DFT results

* CsFeAsF6 (C2): DFT-HSE06 calculated electronic band gap 4.1 eV
* BaSr3Hg4In4 (Pm), constrained to the BaSr3Zn4In4 lattice: DFT-HSE06 calculated electronic band gap 0.0 eV
* CBrN (Pmmn), +1.6% biaxial strain in the (010) plane: DD-r2SCANH calculated electronic band gap 8.7 eV
* Lu2N (R-3m): HISS calculated electronic band gap 0.0 eV
* RbPt2O3 (R-3m): DFT-HSE06 calculated electronic band gap 2.2 eV
* rutile FeF2: r2SCANh calculated electronic band gap 2.9 eV
* Sr6Bi2AsN (P21/c): DFT-HSE06 calculated electronic band gap 1.0 eV
* TiPd (010) (P21/m), film 11.3 angstroms in thickness: DFT-r2SCAN calculated electronic band gap 0.0 eV
* TcPdO4 (P21/c), constrained to the MnPdO4 lattice: DFT-HSE06 (remark: doubtful: a missing or small moment may come from starting with too little spin, or none) calculated electronic band gap 0.0 eV
* Fr2SeO3 (P-3m1): DFT-HSE06 calculated electronic band gap 5.3 eV
* Nb2Rh (I4/mcm), (101) surface, 6.0 Å film: DFT-HSE06 calculated electronic band gap 0.0 eV
* CSe (Pnma), under an applied pressure of 0.5 GPa: DD-r2SCANH calculated electronic band gap 4.2 eV
* Ra3AsBr3 (Pm-3m): DFT-HSE06 calculated electronic band gap 1.6 eV
* MgCu2GeTe3Se (Cm), constrained to the MgCu2SiTe3Se lattice: r2SCAN0 calculated electronic band gap 1.9 eV
* Fr2TlLaCl6 (Fm-3m): r2SCAN+rVV10 calculated electronic band gap 4.1 eV
* AgTlTe (Cmcm): DFT-HSE06 calculated electronic band gap 0.8 eV
* KAgPtF6 (P312), ε_biax = +2% in the (0001) plane: B3LYP calculated electronic band gap 4.4 eV
* Mg3BeN2O (P4/mmm): DFT-PBEsol calculated electronic band gap 1.2 eV
* V3Ni4Pt4 (Immm): DFT-r2SCAN calculated electronic band gap 0.0 eV
* CaV2O6 (I4mm), start: HSE06: GW (G0W0@HSE06) calculated electronic band gap 1.6 eV
* Cd2PCl (I-42d): DFT-HSE06 calculated electronic band gap 2.0 eV
* Ba3TaNb5Si4O26 (Cm): DFT-HSE06 calculated electronic band gap 4.3 eV
* C38H30Cl2O2P2Ru (P-1): DFT-HSE06 calculated electronic band gap 3.9 eV
* ThZnAsN (R-3m): DFT-HSE06 calculated electronic band gap 1.4 eV
* Mo2O5 (C2/c): r2SCAN+rVV10 calculated electronic band gap 0.0 eV
* CdAsS2Br (C2/m): DFT-HSE06 calculated electronic band gap 1.8 eV
* Ag2CdSiTe4 (I-4): an optimally tuned hybrid with spin-orbit coupling calculated electronic band gap 1.7 eV
* K3InNp2S6 (C2/m): DFT-HSE06 calculated electronic band gap 1.1 eV
* Nb2TiTaC4 (P3m1): DFT-HSE06 calculated electronic band gap 0.0 eV
* Zr6RuSb2 (P-62m): DFT-r2SCAN calculated electronic band gap 0.0 eV
* YTiN2 (R-3m), constrained to the YHfN2 lattice: r2SCAN+D3(BJ)-ATM calculated electronic band gap 0.0 eV
* K2Tl2ZnF6 (C2/m): DFT-HSE06 calculated electronic band gap 4.5 eV